1. BaAgGe3 (space group Fmm2): PET-MAD-S 1.6 (machine-learned potential) average volume per atom 23.1 Å3/atom
2. La8As3PTe4 (space group R-3m): r²SCAN+rVV10 Vzz at the As nucleus 1.00 ×10²¹ V/m², ηQ(As) 0.10, magnitude of CQ(As) 7.53 MHz, frequency of the uppermost As NQR line 3.77 MHz, Vzz at the P nucleus 0.39 ×10²¹ V/m², ηQ(P) 0.00